Q: What does r²SCAN+rVV10 give for tetragonal LiThSb₂ [P4/nmm]?
A: The net moment per formula unit is 0.00 μB.